Simulation summary

crystal  symmetry  theory  result
Ac₂SnO₂S₃  Pnma, orthorhombic  DFT (r2SCAN)  magnetization M 0.00 μ_B/atom
KCoC₄O₄  R3, rhombohedral  r²SCAN+rVV10  calculated bandgap energy 4.37 eV
TiWMoB6  R3m  DFT (r2SCAN)  ρ 8.14 g cm⁻³; atomization energy per atom 6.80 eV atom⁻¹; total density of states (TDOS) at EF 0.28 per eV per atom
GaSeCl  Pnnm  r²SCAN+rVV10  cell volume per atom 25.0 Å³/atom